## Ba2AgGaS4 (P2_1/c, monoclinic)
HSE results
calculated band gap E_g: 2.97 eV

## Sn3Bi2Se6 (P-31m, trigonal)
r2SCAN-L results
remark: doubtful: the cell's symmetry or starting geometry may have kept it from a lower structure
density of states within about 0.4 eV of the Fermi energy: 0.098 states/eV per atom

## Sr4PtTi3O12 (P4/m, tetragonal)
r²SCAN results
CBM effective mass: 0.42 m_0

## Ca2Pd3Ga4 (Cmce, orthorhombic)
r²SCAN results
mean atoms-in-molecules (AIM) charge on Ca: 1.37 e
mean atoms-in-molecules (AIM) charge on Pd: -0.91 e
mean atoms-in-molecules (AIM) charge on Ga: 0.00 e

## CaMg2TeO6 (R3, rhombohedral)
r²SCAN results
convex hull distance ΔE_hull: 49 meV atom⁻¹
cohesive energy: 4.88 eV atom⁻¹
mass density: 4.45 g/cc
E_form (SOC): -2.387 eV atom⁻¹

## LaMg4 (I4/m, tetragonal)
r²SCAN results
imaginary dielectric function ε_2 (interband only) at 3 eV: 7.0
imaginary dielectric function ε_2 (interband only) at 5 eV: 3.1

## Rb2Bi(ClO4)5 (P-1, triclinic)
r²SCAN results
Pugh ratio (K/G): 2.14
speed of sound (longitudinal): 2.72 km s⁻¹
transverse sound velocity: 1.46 km s⁻¹
mean sound velocity v_m: 1.63 km s⁻¹
θ_Debye: 195 K
theoretical minimum κ_L: 0.50 W/(m·K)

## Cs2NaVO4 (P2_1/m, monoclinic)
r²SCAN results
remark: without LO-TO splitting
highest phonon wavenumber at q = 0 (without LO–TO splitting): 847 cm-1

## BaZr2F10 (C2/c, monoclinic), substitutional tantalum impurity at the zirconium site (Ta_Zr)
r2SCAN with HSE06 band edges results
emission FWHM at room temperature for hole capture in charge state 0: 0.81 eV

## TiNbN2 (P4/mmm, tetragonal), dilute Mo impurity
r²SCAN results
remark: it replaces Nb
ΔH_sol at saturation: 0.02 eV
misfit volume ΔV: -1.2 Å³ per solute atom

## Nd(SH)2Cl (P2_1/m, monoclinic)
r2SCAN shifted to the HSE06 gap results
remark: 4f levels left out
E_onset (direct absorption, α = 1/μm): 4.35 eV
calculated optical absorption onset relative to E_g: 0.76 eV
E_onset (direct absorption, α = 10/μm): 4.94 eV
α_dir(589 nm): 0.00 per μm
ideal solar conversion efficiency of a 0.5 micron thick PV cell without phonon-assisted absorption: 0.0 %

## MgFeGeO4 (Imma, orthorhombic), at 600 K
r2SCAN+U results
lattice contribution to the thermal conductivity along a within one grain of size 100 nm: 6.0 W/(m·K)
b-axis κ_ph within one 100 nm crystallite: 7.2 W/(m·K)
c-axis κ_ph within one 100 nm crystallite: 6.0 W/(m·K)